Calculated properties

Mg4P6N12S (I-43m), at 600 K; r²SCAN; phonon thermal conductivity of the isotopically pure crystal 18 W/mK; volumetric heat capacity at constant volume 2.80 MJ/(m³ K); anharmonic phonon linewidth as a percentage of phonon frequency (weighted by heat capacity) 1.3; cubic-to-harmonic force ratio in percent at classical thermal displacements 16